First-principles data

RuWB4 [P-6m2, hexagonal]
functional: PBEsol
formation energy: -0.34 eV/atom